Q: What does r²SCAN give for tetragonal B4Ir4La [#86]?
A: The energy above hull is 10 meV/atom, the cohesive energy is 6.99 eV/atom, the states at Fermi level is 0.25 per eV per atom, the unenhanced Sommerfeld coefficient is 5.22 mJ/(mol K²), the density is 13.39 g/cm³ and the formation energy with spin-orbit coupling is -0.624 eV/atom.